compound & symmetry & method & remark & result \\
\hline
BaPd(IO$_3$)$_4$ & P1 & r2SCAN & signs depend on the cell's orientation & electrons' part of the Pockels coefficient (r33) 2.63 pm/V; electrons' part of the Pockels coefficient (r32) -0.72 pm/V; electrons' part of the Pockels coefficient (r11) -0.86 pm/V; electrons' part of the Pockels coefficient (r43) -0.75 pm/V; electrons' part of the Pockels coefficient (r21) -0.25 pm/V; electrons' part of the Pockels coefficient (r53) -0.71 pm/V \\
In$_x$Al$_{1-x}$Sb (x = 0.375)/In$_x$Ga$_{1-x}$Sb (x = 0.5625) heterostructure (substrate: InP$_{0.25}$Sb$_{0.75}$(001)) & - & HSE06+SOC & - & electron barrier from the first layer into the second -0.718 eV; hole barrier from the first layer into the second -0.258 eV; calculated first layer's gap 1.112 eV; calculated second layer's gap 0.136 eV \\